{"formula": "rhombohedral barium manganese carbonate", "sg": "#148", "xc": "r2SCAN+U", "second-order elastic constant C11 [GPa]": 158, "second-order elastic constant C12 [GPa]": 68.5, "second-order elastic constant C13 [GPa]": 49.2, "second-order elastic constant C33 [GPa]": 70.8, "second-order elastic constant C44 [GPa]": 19.5, "second-order elastic constant C14 [GPa]": 12.8}
{"formula": "tetragonal Cu4CoS4", "sg": "#121", "xc": "DFT-r2SCAN", "shortest Co–S bond length [Å]": 2.28, "shortest Cu–S bond length [Å]": 2.28}
{"formula": "orthorhombic Ag2NiFeF7", "sg": "#74", "xc": "r2SCAN+U", "μ0M [T]": 0.24, "observed": "saturation moment per atom 0.191 μB (spontaneous moment, extrapolated to 0 K, magnetisation)"}
{"formula": "monoclinic Cu8Ga2Si", "sg": "#12", "xc": "DFT-r2SCAN", "remark": "metallic, and in good metals electrons carry most of the heat", "B/G": 3.02, "longitudinal sound velocity [km s⁻¹]": 5.06, "transverse acoustic velocity [km s⁻¹]": 2.43, "average sound velocity [km s⁻¹]": 2.73, "Debye temperature (ΘD) [K]": 354, "minimum lattice thermal conductivity κ_min [W/(m·K)]": 1.0}
{"formula": "triclinic ZnTlAlSeTe3", "sg": "#1", "xc": "DFT-r2SCAN", "hole conductivity effective mass (directional harmonic mean) [m_e]": 0.232}
{"formula": "As2Se2S", "sg": "C2/m", "case": "(100) surface, ending in Se over As, from the bulk band edges", "xc": "r2SCAN+rVV10", "surface IP [eV]": 5.31}
{"formula": "tetragonal BaAg2GeS4", "sg": "#121", "xc": "r2SCAN+SOC", "relaxation-time-normalized electrical conductivity of the undoped crystal at 600 K [×10¹⁸ per Ω m s]": 0.00011, "relaxation-time-normalized electrical conductivity of the undoped crystal at 900 K [×10¹⁸ per Ω m s]": 0.0059}
{"formula": "orthorhombic ordered CaGa1.5Al0.5", "sg": "#69", "xc": "DFT-r2SCAN", "real part of the dielectric function at 633 nm": 0.87, "imaginary dielectric function ε2(633 nm)": 25}
{"formula": "monoclinic RbTi2Br9", "sg": "#13", "case": "F substituting for Br, 2f position, fractional coordinates 0.5, 0.46, 0.25, host decomposition products as atomic reservoirs", "xc": "r2SCAN+rVV10 with HSE06 band edges", "E_f(q = 0, EF = E_VBM) [eV]": 0.42}
{"formula": "Mg3ReH7", "sg": "P63/mmc", "xc": "DFT-r2SCAN", "remark": "has imaginary modes; without LO-TO splitting", "highest-frequency Γ mode without LO–TO splitting [cm^-1]": 1945}
{"formula": "tetragonal CClN", "sg": "#107", "xc": "revM06", "theoretical smallest direct gap [eV]": 9.012}
{"formula": "MgSc2Zr", "sg": "P4/mmm", "xc": "DFT-HSE06", "min. optical phonon freq. at Γ (imag. as negative) [cm^-1]": 145.6}